At the r2SCAN level, the ZrZn2/ZnO(0001) metal-semiconductor junction shows an interface energy of -1.78 J/m². According to r2SCAN, the LaZn/GaN(0001) metal-semiconductor junction has an interface energy of 0.22 J/m².